First-principles data

- monoclinic chromium manganese zinc carbide Cr2Mn4Zn3C3 (space group C2/c): r²SCAN nearest neighbours (Cr–C) 1.96 Å, nearest neighbours (Mn–C) 1.96 Å, nearest neighbours (Mn–Zn) 2.63 Å
- monoclinic Ba2Sr3In2 intermetallic (space group C2/m): r²SCAN formation energy -0.35 eV/atom